Computed values

cubic GaCuIrMn (No. 216) / DFT-r2SCAN / density of states at the Fermi level with spin-orbit coupling 0.29 per eV per atom
RbScO2 (P63/mmc) / DFT (LDA) / lowest optical-branch frequency at the BZ center (negative for an imaginary mode) 76.15 1/cm
monoclinic NiSeO3·2H2O (No. 14) / r²SCAN+U / max. phonon frequency 3614 1/cm / maximum longitudinal phonon frequency at the Gamma point 3614 1/cm / phonon band centre 855 1/cm / Debye temperature from the mean phonon frequency 1640 K / maximum phonon gap 1473 1/cm / zero-point energy (ZPE) 159.0 meV atom⁻¹
orthorhombic ordered Ba0.75Ca0.25Te (No. 65), (001) in-plane biaxial strain of +2% / DFT-r2SCAN / theoretical Eg^dir 1.922 eV
orthorhombic InB4O7 (No. 31), temperature: 600 K / DFT-r2SCAN / grain-interior phonon thermal conductivity parallel to a at 100 nm grain size 2.6 W/mK / κL along b in a single 100 nm grain 4.3 W/mK / lattice thermal conductivity κL of an individual 100 nm crystallite along the c axis 4.2 W/mK
rhombohedral ZnCuPtSr (No. 160) / vdW-DF3-opt1 / atomic volume 20.7 Å³/atom
Tc3Se4Cl (P-1) / r²SCAN+rVV10 / dNN(Tc–Cl) 2.36 Å / dNN(Tc–Se) 2.48 Å
tetragonal GaMn2O4 (No. 91) / r²SCAN+U / energy above the ground-state hull 20 meV atom⁻¹ / ρ 5.25 g/cm^3
orthorhombic Ni5B16 (No. 51) / DFT-r2SCAN / atomic volume 7.3 Å³/atom
orthorhombic VTaC2 (No. 59) / GAM (remark: doubtful: it includes the strain energy of another functional's geometry) / enthalpy of formation 0.05 eV per atom
cubic AlAg2Sc (No. 225), (110) surface plane, AlAg2Sc termination above AlAg2Sc / DFT-r2SCAN / surface energy γ 1.30 J m⁻²
matlockite-type CaClF / DFT-r2SCAN / in-plane (ab) hole effective mass 7.7 mₑ / c-axis hole mass mh,c 7.8 mₑ
wurtzite-derived Mg2PN3, Mg-site vanadium, in the growth environment that most promotes this defect / r²SCAN with HSE06 band edges / defect formation enthalpy with the Fermi energy at midgap 1.73 eV
tetragonal AlFe5Si4 (No. 123) / PBEsol+SOC / theoretical Eg 0.00 eV
MgSnSi2O6, sheet, two layers, parallel, Sn over Si / HSE06+D3 (remark: doubtful) / IP 4.22 eV
orthorhombic ZnIr2Sr2 (No. 71) / DFT-r2SCAN / principal component of the electric field gradient at the strontium site -8.46 ×10²¹ V/m² / asymmetry parameter of the electric field gradient at Sr 0.87 / Sr quadrupolar coupling constant CQ (absolute value) 62.4 MHz / max. NQR freq. (Sr) 9.73 MHz / principal component of the electric field gradient at the zinc site 8.77 ×10²¹ V/m² / asymmetry parameter of the electric field gradient at Zn 0.93
cubic Mn23Ho6 (No. 225) / DFT-r2SCAN / volume-normalised absorption cross-section of a small spherical particle in water over 400–700 nm 18 μm²/μm³ / volume-normalised absorption cross-section of a small spherical particle in water over 700–1350 nm 4.5 μm²/μm³
orthorhombic TiAlCuS4 (No. 74), neutral antisite Ti on the Al sublattice, 28 atoms per supercell / DFT-HSE06 / density of states N(E) averaged over approximately EF ± 0.4 eV 0.231 states/eV per atom
trigonal VHf3C2As2 (No. 156) / DFT-r2SCAN / absolute value of the spin moment μS at the V site (SOC included) 0.81 μ_B
rhombohedral Pd3CuSe6 (No. 146) / DFT-r2SCAN / bulk modulus 96 GPa
monoclinic Sn3PdCa2 (No. 8) / DFT-r2SCAN / enthalpy of formation -0.65 eV per atom
cubic BiPd4La (No. 216) / DFT-r2SCAN / theoretical E_gap with SO coupling 0.00 eV
orthorhombic CuIrB (No. 43) / DFT-r2SCAN / dNN(Ir–B) 2.05 Å / dNN(Cu–B) 2.21 Å
triclinic C12H14CoN4O6 (No. 2) / r²SCAN+rVV10 / 11 component of the elastic stiffness tensor in Voigt notation 41.3 GPa / 12 component of the elastic stiffness tensor in Voigt notation 15.5 GPa / 13 component of the elastic stiffness tensor in Voigt notation 19.6 GPa / 22 component of the elastic stiffness tensor in Voigt notation 21.4 GPa / 23 component of the elastic stiffness tensor in Voigt notation 12.6 GPa / 33 component of the elastic stiffness tensor in Voigt notation 41.4 GPa